| Crystal | Space group | Functional | Result |
|---|---|---|---|
| Ir5RhTi2 | Amm2 | r2SCAN meta-GGA | Fermi-level DOS including spin-orbit effects 0.80 per eV per atom; E_coh with spin-orbit coupling 6.53 eV per atom |
| ScMg4Pt5 | P4/mmm | r2SCAN meta-GGA | Fermi-level DOS including spin-orbit effects 0.26 per eV per atom; E_coh with spin-orbit coupling 4.61 eV per atom |
| ZrPtCuAl | F-43m | r2SCAN meta-GGA | Fermi-level DOS including spin-orbit effects 0.32 per eV per atom; E_coh with spin-orbit coupling 5.35 eV per atom |
| Au3RhLa2 | Pmm2 | r2SCAN meta-GGA | Fermi-level DOS including spin-orbit effects 0.55 per eV per atom |
| Bi2PdSr2 | C2/m | r2SCAN+rVV10 | Fermi-level DOS including spin-orbit effects 0.57 per eV per atom |
| Cr2TlSe4 | P2/m | r2SCAN+rVV10 | Fermi-level DOS including spin-orbit effects 0.30 per eV per atom |
| Sn2IrY6 | P-62m | r2SCAN meta-GGA | Fermi-level DOS including spin-orbit effects 0.77 per eV per atom |
| Na3PaPu2Se6 | C2/m | r2SCAN+rVV10 | Fermi-level DOS including spin-orbit effects 0.69 per eV per atom |
| PdSbF6 | Fm-3m | r2SCAN meta-GGA | Fermi-level DOS including spin-orbit effects 0.13 per eV per atom |
| Cu4Te3S | Pmn21 | r2SCAN meta-GGA | Fermi-level DOS including spin-orbit effects 0.69 per eV per atom |
| CoNi2Bi2S2 | C2/m | r2SCAN meta-GGA | Fermi-level DOS including spin-orbit effects 0.40 per eV per atom |
| Ca2NiAu3Ga4 | P-4m2 | r2SCAN meta-GGA | Fermi-level DOS including spin-orbit effects 0.43 per eV per atom |
| IrRhFe | I4mm | r2SCAN meta-GGA | Fermi-level DOS including spin-orbit effects 0.94 per eV per atom; E_coh with spin-orbit coupling 5.50 eV per atom |
| Ti2Sb | P4/nmm | r2SCAN meta-GGA | Fermi-level DOS including spin-orbit effects 0.75 per eV per atom |
| Ni9Hf2Te | P4/mmm | r2SCAN meta-GGA | Fermi-level DOS including spin-orbit effects 0.38 per eV per atom |
| Zn4Au5Cu4 | I4/m | r2SCAN meta-GGA | Fermi-level DOS including spin-orbit effects 0.26 per eV per atom |